Simulation summary

formula & space group & case & method & result & experiment \\
\hline
NaCl-type mercury polonide & - & - & PBEsol with the coupling to phonons & Sommerfeld constant γ 6.06 mJ/(mol K²) & - \\
cobalt oxyhydroxide (CoO(OH)) & P6$_{3}$mc, #186 & - & r2SCAN+rVV10 & mass per unit volume 5.02 g cm⁻³; crystal binding energy relative to isolated atoms 4.54 eV atom⁻¹ & CoO(OH) (R-3m): density 4.6 g/cm³ \\
NOV$_{2}$ & R$\bar{3}$m, #166 & - & PBE & largest site-resolved magnetic moment 0.83 μ_B; J$_{s}$ 0.00 T; modulus of the electron spin polarization P(E$_{F}$) 0.0 %; E(lowest non-FM order) − E(FM) -19 meV per magnetic atom & - \\
Ba$_{2}$Cl$_{3}$F & Pn$\bar{3}$m, #224 & - & PBEsol & direction-averaged hole mass m$_{h}$ (harmonic mean) 1.254 mₑ; highest Γ-point phonon frequency of the simulation cell 209.0 cm-1 & - \\
zinc-blende gallium nitride & - & - & PBE & total (electronic + ionic) dielectric constant 11.0 & static permittivity 9.4 (zincblende, 300 K) \\
TlCl2 & I41/a & - & r2SCAN+rVV10 & mass per unit volume 4.99 g cm⁻³; E$_{compound}$ − E$_{competing}$ phases 10 meV per atom; crystal binding energy relative to isolated atoms 2.70 eV atom⁻¹ & density 4.64 g/cm³ (scheelite type) \\
AsIn$_{3}$P$_{2}$ & P3m1, #156 & - & PBEsol & lattice constant a 4.202 Å; unit-cell edge length c 10.30 Å; mass per unit volume 5.074 g cm⁻³; mean distance to the closest neighbouring atom 2.558 Å & - \\
lead sulfide (PbS) & Pnma, #62 & - & r2SCAN+rVV10 & total (electronic + ionic) dielectric constant 48.7 & PbS (rock salt, Fm-3m): static permittivity 170 (low-frequency) \\
Tc$_{2}$Th & P6$_{3}$/mmc, #194 & - & PBE & heat of formation -0.12 eV atom⁻¹ & - \\
wurtzite beryllium oxide & P6$_{3}$mc, #186 & (0001) biaxial strain, ε = -0.5% & PBEsol & polycrystalline transverse sound velocity 7.155 km/s; Debye temperature from elastic wave velocities 1242 K & unstrained BeO (P63mc): transverse speed of sound 7.41 km/s (298 K), Debye temperature 1200 K (approximate) \\
PdSbTi & F$\bar{4}$3m, #216 & - & r2SCAN & mass per unit volume 7.60 g cm⁻³; E$_{compound}$ − E$_{competing}$ phases 79 meV per atom; crystal binding energy relative to isolated atoms 4.34 eV atom⁻¹; DOS at E$_{F}$ 0.74 per eV per atom & - \\
HfVS4 & P2/m & sheet, 1 layer & PBE+D3(BJ) & cleaving energy 0.50 J/m^2 & - \\